DFT results

formula  space group  theory  result
rubidium protactinium neptunium selenide Rb2Pa2NpSe6  C2/m, monoclinic  r2SCAN+rVV10  Np 5f electron count per atom (filled states) 4.2; barycentre of the filled part of the Np 5f band referenced to the valence band edge Ev -1.52 eV; Se 4p electron count per atom (filled states) 4.6; barycentre of the filled part of the Se 4p band referenced to the valence band edge Ev -3.67 eV
Ba-Ag-Au compound Ba5AgAu2  I4/mcm, tetragonal  DFT (r2SCAN)  Ba 5p electron count per atom (filled states) 6.0; normalized first moment of the occupied Ba 5p projected density of states about EF -14.59 eV; Ag 4d electron count per atom (filled states) 9.9; normalized first moment of the occupied Ag 4d projected density of states about EF -4.63 eV; Au 5d electron count per atom (filled states) 9.8; normalized first moment of the occupied Au 5d projected density of states about EF -4.73 eV